DFT results

Ba2MgIn (Fm-3m); r2SCAN; free-carrier plasma energy without interband screening: 3.67 eV; lowest plasmon frequency: 9.04 eV; plasmonic quality factor −ε1/ε2 at 633 nm: 0.37; αs (opaque sample): 41 %; light transmittance τv of a 10 nm layer: 31 %; average interband contribution to Im(ε) in the 800–2500 nm range: 26